Calculated properties

Within HSE, Cs2SeS2 (space group Cmc21) is found to have a calculated band gap of 2.23 eV. Within r²SCAN, NbRuPtZn (space group I-4m2) is found to have an electric field gradient V<sub>zz</sub> at Nb of -1.69 ×10²¹ V/m², a η<sub>Q</sub>(Nb) of 0.00, a Nb quadrupolar coupling magnitude of 13.1 MHz, a highest Nb NQR frequency of 2.18 MHz, an electric field gradient V<sub>zz</sub> at Ru of 2.98 ×10²¹ V/m² and a η<sub>Q</sub>(Ru) of 0.00. Within r²SCAN, Ti<sub>4</sub>C<sub>2</sub>PS (space group P-6m2) is found to have a 11 component of the elastic stiffness tensor in Voigt notation of 346 GPa, a 12 component of the elastic stiffness tensor in Voigt notation of 97.8 GPa, a 13 component of the elastic stiffness tensor in Voigt notation of 117 GPa, a 33 component of the elastic stiffness tensor in Voigt notation of 382 GPa and a 44 component of the elastic stiffness tensor in Voigt notation of 173 GPa. The N vacancy in phenacite-type Ge<sub>3</sub>N<sub>4</sub> (6h site at (0.33, 0.3, 0.25), in equilibrium with the host's decomposition products) was studied in r²SCAN with HSE06 band edges, where its defect formation energy ΔH<sub>D</sub>,q (q = +1, E<sub>F</sub> = E<sub>V</sub>) equals 0.35 eV, its defect formation energy ΔH<sub>D</sub>,q (q = 0, E<sub>F</sub> = E<sub>V</sub>) equals 2.68 eV, its defect formation energy ΔH<sub>D</sub>,q (q = -1, E<sub>F</sub> = E<sub>V</sub>) equals 5.07 eV, its defect formation energy ΔH<sub>D</sub>,q (q = -2, E<sub>F</sub> = E<sub>V</sub>) equals 8.60 eV and its defect formation energy ΔH<sub>D</sub>,q (q = -3, E<sub>F</sub> = E<sub>V</sub>) equals 12.50 eV. Within r²SCAN, delta′-Ti<sub>2</sub>N (+1% isotropic strain within the (001) plane) (remark: without LO-TO splitting) is found to have a top zone-centre optical mode of 637 1/cm. TlMgGaI2Br4 (space group C2) (on the lattice of TlMgInI2Br4) was studied in DD-r²SCANH, where its calculated band gap equals 3.79 eV. Y<sub>4</sub>GaC<sub>2</sub>Bi (space group P-6m2) was studied in r²SCAN, where its ⟨q<sub>Bader</sub>⟩(Y) equals 1.73 e, its ⟨q<sub>Bader</sub>⟩(Ga) equals -1.32 e, its ⟨q<sub>Bader</sub>⟩(C) equals -2.31 e and its ⟨q<sub>Bader</sub>⟩(Bi) equals -0.98 e. Within r²SCAN, VIr<sub>2</sub>Zn (space group P4/mmm) (+2% isotropic strain within the (001) plane) is found to have a lowest zone-centre optic mode frequency (negative when imaginary) of 84.62 1/cm.